Q: What does r²SCAN give for KTaS2 [P6_3/mmc]?
A: The unit cell volume (Z = 2) is 159.2 Å³.

Task: estimate the r2SCAN+SOC result for α-TiAu.
Answer: unit cell volume (4 atoms) 66.95 Å³

Task: estimate the r²SCAN result for ordered SrGa0.5Al3.5 [P-4m2].
Answer: unit cell volume (10 atoms) 221.1 Å³

Q: What does PET-OMAD-S (machine-learned potential) give for MgWRh2 [P4/mmm]?
A: The unit cell volume (4 atoms) is 58.46 Å³ and the volume per atom is 14.62 Å³.

Task: estimate the HSEsol result for Na2PtS2 [Cmc21].
Answer: unit cell volume 393.8 Å³ and number of atoms in the cell 20

Q: What does r²SCAN give for La2NiPtSi4 [Amm2]?
A: The unit cell volume is 302.4 Å³ and the number of formula units Z is 2.

Q: What does r²SCAN give for Pb2MgZnS4 [Pmmm]?
A: The unit cell volume is 178.9 Å³ and the number of formula units Z is 1.

Q: What does PBEsol give for Cd2Hg3S2Se3 [Cm]?
A: The unit cell volume is 545.1 Å³ and the number of formula units Z is 2.

Task: estimate the SevenNet-0 (machine-learned potential) result for Al4PBi2Sb [P3m1].
Answer: unit cell volume 232.1 Å³, number of atoms in the cell 8 and volume per atom 29.01 Å³

Task: estimate the r2SCAN+U result for UPuCl8 [I-4].
Answer: unit cell volume (20 atoms) 517.4 Å³

Q: What does rVV10 give for AuGaO2 [P4/mmm]?
A: The unit cell volume (Z = 1) is 55.68 Å³.

Task: estimate the SevenNet-l3i5 (machine-learned potential) result for rhombohedral lanthanum gallate [R-3c].
Answer: unit cell volume (hexagonal axes) 364.9 Å³ and number of formula units Z 6

Task: estimate the PBEsol result for Ta3NbN4 [P-6m2].
Answer: unit cell volume 85.10 Å³ and number of formula units Z 1

Task: estimate the PET-MAD-S 1.6+D3(BJ) (machine-learned potential) result for InGaO3 II.
Answer: unit cell volume (10 atoms) 114.1 Å³ and volume per atom 11.41 Å³

Q: What does r²SCAN give for LaAl2 [P6/mmm]?
A: The unit cell volume (3 atoms) is 77.19 Å³ and the volume per atom is 25.73 Å³.

Task: estimate the r²SCAN result for Hf3GaN [Cmcm].
Answer: unit cell volume (Z = 4) 326.4 Å³

Q: What does PBEsol give for Na2Pt2P2S7O [Cm]?
A: The unit cell volume (Z = 2) is 628.2 Å³ and the volume per atom is 22.44 Å³.

Q: What does MACE-MPA-0 (machine-learned potential) give for Pb3SiO5 [I4/mcm]?
A: The unit cell volume (Z = 4) is 557.3 Å³.

Q: What does GFN1-xTB (tight binding) give for Ge3C [P-4m2]?
A: The unit cell volume is 73.11 Å³, the number of formula units Z is 1 and the volume per atom is 18.28 Å³.

Task: estimate the PBEsol result for B1 calcium oxide.
Answer: unit cell volume (Z = 4) 108.9 Å³ and volume per atom 13.62 Å³

Task: estimate the PBEsol result for Hg4SSe2Te [Amm2].
Answer: unit cell volume 469.0 Å³ and number of formula units Z 2

Task: estimate the r²SCAN result for RhPt2Ga2 [P-3m1].
Answer: unit cell volume 77.12 Å³ and number of formula units Z 1

Q: What does r²SCAN give for cobalt(III) sulfide (Co2S3) [P2_1/m]?
A: The unit cell volume (Z = 2) is 149.7 Å³.

Q: What does PBEsol give for CaMn2O4 marokite?
A: The unit cell volume is 297.4 Å³ and the number of atoms in the cell is 28.